First-principles data

Compound, Symmetry, Theory, Remark, Net magnetic moment [μB per formula unit]
AlSrH4I, P-1, r²SCAN+rVV10, -, 0.00
Al8FeEu2, P4/mmm, PBE+U, -, 0.00
Fe4YBaO8, P1, r²SCAN+U, -, 1.00
Sc2Co3RhSn2, Fmmm, DFT-PBEsol, another spin order may be lower, 1.44
SnZr, Fm-3m, r²SCAN+rVV10, -, 0.00
PtCo, Pmma, DFT-PBEsol, -, 2.29
CsCuOsBr6, P312, r²SCAN+rVV10, -, 2.00
MgCu2SiS4, Pmn21, HSEsol, -, 0.00